First-principles data

Calculations on CaPdSb<sub>2</sub> (Cmcm) with r2SCAN+rVV10 yield a colour CIELAB (L*) of 74, a colour CIELAB (a*) of 1, a colour CIELAB (b*) of 6 and a colour CIELAB (C*) of 6.
Calculations on a self-trapped electron polaron in PdGeS<sub>3</sub> (C2/m) with r2SCAN+rVV10 (remark: no self-trapped carrier was found) yield a trapping energy of 0.00 eV.
With r2SCAN+rVV10, we obtain for the P4/nmm BaHfN<sub>2</sub>(001)/R3m GeTe(11-20) interface a work of separation of 0.511 J/m², a shortest distance across of 3.60 Å and an interface dipole of -1.97 eV.
Calculations on HfPdIn<sub>2</sub> (P4/mmm) with HSE06 hybrid DFT yield a calculated band gap of 0.0 eV.
Calculations on KBi(SO<sub>4</sub>)Cl<sub>2</sub> (P2<sub>1</sub>2<sub>1</sub>2<sub>1</sub>) with r2SCAN meta-GGA yield an electron Frohlich coupling of 8.94, a hole Frohlich coupling of 8.63 and a mean longitudinal polar phonon of 32 meV.
With r2SCAN+rVV10, we obtain for OsSi<sub>2</sub> (Cmce) a formation energy of -0.5 eV/atom. When it is measured, the formation enthalpy is -24.6 kcal/mol (298 K).
Calculations on Cu3MgFe2O8 (R-3m) (at 300 K) with r2SCAN+U (remark: metallic, and in good metals electrons carry most of the heat; the lattice part leaves out scattering by electrons, so may be too high) yield a lattice thermal conductivity of 10 W/(m K), an isotopically pure lattice thermal conductivity of 10 W/(m K), a lattice thermal conductivity in 100 nm grains of 6.6 W/(m K), a lattice thermal diffusivity of 3.2 mm²/s, an isochoric heat capacity of 3.18 MJ/(m³ K) and a heat capacity weighted anharmonic linewidth percent of frequency of 2.3.
With BEEF-vdW, we obtain for Sr2Sb2O2S3 (C2/m) a lowest optical phonon at the zone centre (negative if imaginary) of -80.39 cm⁻¹.
With HSE06 hybrid DFT, we obtain for AgZn2GaSe4 (I-42m) a calculated least direct gap of 1.88 eV.
Calculations on Ag<sub>16</sub>Sn<sub>7</sub>TaTe<sub>8</sub>S<sub>16</sub> (P1) with r2SCAN+rVV10 yield a shear modulus of 12 GPa and a Young's modulus of 33 GPa.
Calculations on Co<sub>3</sub>O<sub>4</sub> (Fd-3m) with r2SCAN meta-GGA yield a density of 6.14 g/cm³, an energy above competing phases of -98 meV/atom and a cohesive energy of 5.01 eV/atom. When it is measured, the density is 6.07 g/cm³ (cubic, 298 K) and the cohesive energy is 3162 kJ/mol (298 K).
Calculations on Ba<sub>2</sub>Zn<sub>3</sub>Al<sub>4</sub>Ge (P-4m2) with r2SCAN meta-GGA yield a width of hyperbolic range of 0.00 eV and a mean interband ε2 from 800 to 2500 nm of 35.
Calculations on LaInS<sub>2</sub> (R3m) with r2SCAN+rVV10 yield an electrons per atom (filled shells, S 3p) of 4.7 and a band centre from the valence band top (filled shells, S 3p) of -2.51 eV.
With r2SCAN meta-GGA, we obtain for La3ZnO6 (Cmc21) a mean Bader basin volume (La) of 18.8 Å³, a mean Bader basin volume (Zn) of 11.6 Å³ and a mean Bader basin volume (O) of 15.2 Å³.
Calculations on a Mn-on-Mg substitution in Li<sub>2</sub>MgBr<sub>4</sub> (Cmmm) (defect formation energy minimized over growth conditions) with r2SCAN with HSE06 band edges yield a formation energy with Fermi level at valence band top (charge +2) of -1.75 eV and a formation energy with Fermi level at valence band top (charge -1) of 5.63 eV.
With r2SCAN+U, we obtain for InWO<sub>4</sub> (P2<sub>1</sub>/c) a gap slope with pressure of 5.9 meV/GPa, a calculated gap slope with log volume of -1.21 eV, a calculated least direct gap slope with log volume of -2.37 eV, a log moment slope with log volume of 0.32 and a hydrostatic bulk modulus of 205 GPa.
Calculations on AcCoTcO6 (P312) with r2SCAN+U yield a calculated least direct gap of 0.70 eV and a calculated band gap with spin-orbit coupling of 0.61 eV.
With r2SCAN meta-GGA, we obtain for La<sub>2</sub>Cu<sub>3</sub>AgGa<sub>4</sub> (P-4m2) a plasma frequency of 4.88 eV, a rms Fermi velocity of 5.26 ×10⁵ m/s, a resistivity times mean free path of 11.9 ×10⁻¹⁶ Ω m², a lowest plasma frequency of 4.22 eV, a highest plasma frequency of 5.17 eV and a resistivity times mean free path along best axis of 10.5 ×10⁻¹⁶ Ω m².
Calculations on a (11-20)-oriented ordered YTe<sub>0.5</sub>S<sub>0.5</sub> surface (P6<sub>3</sub>/mmc) (film 6.0 angstroms in thickness) with DFT (PBEsol) yield a work function of 3.0 eV.
With DFT (PBEsol), we obtain for MnFe<sub>3</sub>N<sub>4</sub> (Fmm2) a volume of 9 Å³/atom.
With r2SCAN meta-GGA, we obtain for Mo2Ga (I4/mmm) a mean Bader charge (Mo) of 0.08 e and a mean Bader charge (Ga) of -0.17 e.
With r2SCAN meta-GGA, we obtain for a neutral In vacancy in Ho<sub>2</sub>In (P6<sub>3</sub>/mmc) (indium chemical potential at its upper limit) a unrelaxed formation energy of 3.45 eV.
Calculations on H at an interstitial site in CdGaPS (R3m) (defect formation energy minimized over growth conditions) with r2SCAN with HSE06 band edges yield a formation energy with Fermi level in mid gap of 1.44 eV.
With r2SCAN meta-GGA, we obtain for Pt<sub>3</sub>Cu (I4/mmm) a density of states within about 0.2 eV of the Fermi level of 1.200 states/eV per atom, a mean Fermi velocity of 2.706 10⁵ m/s, a Drude plasma energy (mean over directions) of 5.017 eV, a Drude plasma energy (in the basal plane) of 5.271 eV, a Drude plasma energy (along c) of 4.465 eV and a resistivity times mean free path, ρλ (mean over directions) of 7.697 10⁻¹⁶ Ω m².